With PBEsol with the coupling to phonons, we obtain for LuHfAu4 in P4/mmm, #123 a γ of 3.98 mJ/(mol K²). Calculations on Lu2RhIr in Fm-3m with PBEsol with the coupling to phonons yield a γ of 3.28 mJ/(mol K²). With PBEsol with the coupling to phonons, we obtain for MgHg3 in Pm-3m, #221 a γ of 5.86 mJ/(mol K²). Calculations on LaGe5 in Immm, #71 with PBEsol with the coupling to phonons yield a γ of 12.23 mJ/(mol K²). With PBEsol with the coupling to phonons, we obtain for AuTaS2 in P-6m2 a γ of 1.57 mJ/(mol K²). With PBEsol with the coupling to phonons, we obtain for Nb6ReRh in Pm-3 a γ of 29.67 mJ/(mol K²). Calculations on LaGaAl in P-6m2, #187 with PBEsol with the coupling to phonons yield a γ of 5.72 mJ/(mol K²). With PBEsol with the coupling to phonons, we obtain for LaY in I41/amd, #141 a γ of 24.32 mJ/(mol K²).